TaNbWSi6 in P2, No. 3 / PBEsol+DMFT / Sommerfeld coefficient 6.228 mJ/(mol K²)